Formula; Symmetry; Theory; Remark; Magnetic moment [Bohr magnetons per atom]
Sn4Be5Cu4Li6SiS20; I-4, #82; r2SCANh; -; 0.00
VAl23Te12S24; P1, #1; DFT (r2SCAN); the magnetic order is undecided; 0.03
CrB-type niobium monoboride; -; DFT (r2SCAN); -; 0.00
Ti5Al2CN2; R-3m; rev-vdW-DF2; -; 0.00
Gd-Ni-Ga-Al compound GdNi4Ga2Al; R-3m, #166; HISS; -; 0.90
tetragonal Cu3YBa2O6; -; r2SCAN+U; -; 0.00
Mn-Fe compound Mn2Fe3; Fmmm, #69; DFT (PBEsol); -; 1.58
Y-Fe-Au compound Y4FeAu; C2/c, #15; DFT (r2SCAN); -; 0.00